According to MS-PBEl, CaFe2Si2N [I4/mmm] has a unit cell volume (Z = 2) of 169.0 Å³ and a volume per atom of 14.08 Å³.